DFT results

Formula	Symmetry	Theory	Result
CeTiF7	P21	r2SCAN+U shifted to the HSE06 gap	calculated absorption onset relative to the band gap 0.00 eV; direct optical absorption onset E_onset at 10 μm⁻¹ 2.67 eV; optical absorption coefficient for vertical transitions at a wavelength of 589 nm 0.00 per μm; ideal solar cell efficiency for a 0.5 μm thick absorber with direct absorption only 5.7 %
Mg5AgIn8	I-4	r2SCAN	Fermi-level DOS projected onto Ag 4d orbitals (per eV per Ag atom) 0.040; Fermi-level DOS projected onto In 5s orbitals (per eV per In atom) 0.13; Fermi-level DOS projected onto In 5p orbitals (per eV per In atom) 0.35
cubic PbS(100) with a cubic InP(100) overlayer	-	r2SCAN+rVV10 with HSE06 band edges	ΔEv (InP relative to PbS) -0.237 eV
K4Pu3SbS8	R-3m, rhombohedral	r2SCAN+rVV10 shifted to the HSE06 gap	static refractive index n(0) 2.30; high-frequency relative permittivity 5.28; index of refraction at 589 nm 2.45; birefringence in the long-wavelength limit 0.259; birefringence at 589 nm 0.364; direct optical absorption onset E_onset at 1 μm⁻¹ 2.56 eV